Simulation summary

Task: estimate the r2SCAN+rVV10 result for Ba₂PtP₂ (No. 12).
Answer: energy above the convex hull 77 meV atom⁻¹, cohesive energy 4.71 eV/atom, DOS at EF 0.40 per eV per atom, γ_bare 4.65 mJ/(mol K²), D_calc 6.69 g/cm^3 and energy of formation including the spin-orbit interaction -1.164 eV/atom

Task: estimate the r²SCAN result for La2Zn4GaSi3 (P-4m2).
Answer: energy above the convex hull 25 meV atom⁻¹, cohesive energy 3.56 eV/atom, DOS at EF 0.21 per eV per atom, γ_bare 4.9 mJ/(mol K²) and D_calc 6.10 g/cm^3

Q: What does r²SCAN give for Sc₃Mn₇B₂ (No. 166)?
A: The energy above the convex hull is 72 meV atom⁻¹, the cohesive energy is 4.15 eV/atom, the DOS at EF is 0.61 per eV per atom, the γ_bare is 17.2 mJ/(mol K²) and the D_calc is 5.41 g/cm^3.

Task: estimate the r²SCAN result for Ba₂AgAl₄Si₃ (No. 115).
Answer: energy above the convex hull 91 meV atom⁻¹, cohesive energy 3.80 eV/atom, DOS at EF 0.31 per eV per atom, γ_bare 7.4 mJ/(mol K²) and D_calc 4.33 g/cm^3

Task: estimate the r²SCAN result for SmCr₂B₆ (No. 71).
Answer: energy above the convex hull 13 meV atom⁻¹, DOS at EF 0.33 per eV per atom, γ_bare 6.93 mJ/(mol K²), D_calc 6.28 g/cm^3 and μ_net without 4f moments 0.00 μB per formula unit

Q: What does r²SCAN give for Sc3Zr3FeBi2 (P-62m)?
A: The energy above the convex hull is 53 meV atom⁻¹, the cohesive energy is 4.67 eV/atom, the DOS at EF is 0.52 per eV per atom, the γ_bare is 11.07 mJ/(mol K²), the D_calc is 7.04 g/cm^3 and the energy of formation including the spin-orbit interaction is -0.383 eV/atom.

Task: estimate the r²SCAN result for FeIrCuGa (F-43m).
Answer: energy above the convex hull 77 meV atom⁻¹, cohesive energy 4.82 eV/atom, DOS at EF 0.50 per eV per atom, γ_bare 4.72 mJ/(mol K²), D_calc 12.06 g/cm^3 and energy of formation including the spin-orbit interaction -0.186 eV/atom

Q: What does r²SCAN give for AgGeSiP3 (Cm)?
A: The energy above the convex hull is 22 meV atom⁻¹, the cohesive energy is 3.68 eV/atom, the DOS at EF is 0.04 per eV per atom, the γ_bare is 0.54 mJ/(mol K²) and the D_calc is 4.15 g/cm^3.

Task: estimate the r²SCAN result for LaPd2Al2 (P4/nmm).
Answer: energy above the convex hull 0.0 meV atom⁻¹, cohesive energy 4.75 eV/atom, DOS at EF 0.71 per eV per atom, γ_bare 8.35 mJ/(mol K²) and D_calc 6.83 g/cm^3

Q: What does r²SCAN give for Pd₅Pt₃ (No. 119)?
A: The energy above the convex hull is 10 meV atom⁻¹, the cohesive energy is 4.72 eV/atom, the DOS at EF is 1.54 per eV per atom, the γ_bare is 29.12 mJ/(mol K²), the D_calc is 15.43 g/cm^3 and the energy of formation including the spin-orbit interaction is -0.030 eV/atom.

Task: estimate the r²SCAN result for La₃Rh₂Pd₂Sn₄ (No. 71).
Answer: energy above the convex hull 39 meV atom⁻¹, cohesive energy 4.88 eV/atom, DOS at EF 0.50 per eV per atom, γ_bare 13.0 mJ/(mol K²), D_calc 8.19 g/cm^3 and energy of formation including the spin-orbit interaction -0.882 eV/atom

Q: What does r²SCAN give for Fe₂CoSi (No. 47)?
A: The energy above the convex hull is 76 meV atom⁻¹, the cohesive energy is 4.93 eV/atom, the DOS at EF is 0.54 per eV per atom, the γ_bare is 5.04 mJ/(mol K²) and the D_calc is 7.52 g/cm^3.

Task: estimate the r²SCAN result for YFeSi₃ (No. 65).
Answer: energy above the convex hull 80 meV atom⁻¹, cohesive energy 5.01 eV/atom, DOS at EF 0.40 per eV per atom, γ_bare 4.75 mJ/(mol K²) and D_calc 4.54 g/cm^3

Task: estimate the r²SCAN result for Ti8CN4 (P-4m2).
Answer: energy above the convex hull 55 meV atom⁻¹, cohesive energy 6.38 eV/atom, DOS at EF 0.56 per eV per atom, γ_bare 17.3 mJ/(mol K²) and D_calc 4.93 g/cm^3

Q: What does r2SCAN+rVV10 give for Ti₂TaSe₆ (No. 162)?
A: The energy above the convex hull is 0.0 meV atom⁻¹, the cohesive energy is 5.00 eV/atom, the DOS at EF is 0.41 per eV per atom, the γ_bare is 8.73 mJ/(mol K²), the D_calc is 6.26 g/cm^3 and the energy of formation including the spin-orbit interaction is -1.183 eV/atom.

Q: What does r2SCAN+rVV10 give for CaAlC (No. 166)?
A: The energy above the convex hull is 94 meV atom⁻¹, the cohesive energy is 4.80 eV/atom, the DOS at EF is 0.25 per eV per atom, the γ_bare is 1.74 mJ/(mol K²) and the D_calc is 2.62 g/cm^3.

Task: estimate the r²SCAN result for La₃Mg₂Ge₄ (No. 12).
Answer: energy above the convex hull 38 meV atom⁻¹, cohesive energy 4.18 eV/atom, DOS at EF 0.28 per eV per atom, γ_bare 5.85 mJ/(mol K²) and D_calc 5.68 g/cm^3

Q: What does r²SCAN give for La₅RuSn₂ (No. 55)?
A: The energy above the convex hull is 0.0 meV atom⁻¹, the cohesive energy is 4.77 eV/atom, the DOS at EF is 0.86 per eV per atom, the γ_bare is 16.24 mJ/(mol K²), the D_calc is 6.71 g/cm^3 and the energy of formation including the spin-orbit interaction is -0.714 eV/atom.

Task: estimate the r²SCAN result for MoGaAl₄ (No. 182).
Answer: energy above the convex hull 31 meV atom⁻¹, cohesive energy 4.03 eV/atom, DOS at EF 0.15 per eV per atom, γ_bare 2.10 mJ/(mol K²) and D_calc 5.00 g/cm^3

Q: What does r²SCAN give for ScTa₂Fe₉ (No. 166)?
A: The energy above the convex hull is 29 meV atom⁻¹, the cohesive energy is 5.22 eV/atom, the DOS at EF is 0.47 per eV per atom, the γ_bare is 13.2 mJ/(mol K²), the D_calc is 9.34 g/cm^3 and the energy of formation including the spin-orbit interaction is -0.062 eV/atom.

Q: What does r²SCAN give for Au₃Ge (No. 59)?
A: The energy above the convex hull is 66 meV atom⁻¹, the cohesive energy is 3.47 eV/atom, the DOS at EF is 0.27 per eV per atom, the γ_bare is 2.56 mJ/(mol K²), the D_calc is 14.82 g/cm^3 and the energy of formation including the spin-orbit interaction is 0.062 eV/atom.

Q: What does r²SCAN give for full-Heusler Co₂CrAl?
A: The energy above the convex hull is 73 meV atom⁻¹, the cohesive energy is 4.33 eV/atom, the DOS at EF is 0.53 per eV per atom, the γ_bare is 5.04 mJ/(mol K²) and the D_calc is 7.19 g/cm^3.

Q: What does r²SCAN give for YFe₂Ga₂B (No. 123)?
A: The energy above the convex hull is 123 meV atom⁻¹, the cohesive energy is 4.61 eV/atom, the DOS at EF is 0.39 per eV per atom, the γ_bare is 5.58 mJ/(mol K²) and the D_calc is 6.66 g/cm^3.

Task: estimate the r2SCAN+rVV10 result for MgSnN (No. 12).
Answer: energy above the convex hull 129 meV atom⁻¹, cohesive energy 3.82 eV/atom, DOS at EF 0.17 per eV per atom, γ_bare 1.23 mJ/(mol K²), D_calc 4.84 g/cm^3 and energy of formation including the spin-orbit interaction -0.455 eV/atom